{"compound": "Rb2HAsO4·6H2O", "space_group": "Cc", "method": "r2SCAN shifted to the HSE06 gap", "threshold energy for direct absorption of 1 per micrometer [eV]": 6.87, "calculated onset energy in excess of the band gap Eg [eV]": 0.68, "threshold energy for direct absorption of 10 per micrometer [eV]": 7.42, "coefficient of direct absorption for 589 nm light [per μm]": 0.00, "photovoltaic efficiency limit of a 0.5 μm film from direct optical transitions [%]": 0.0}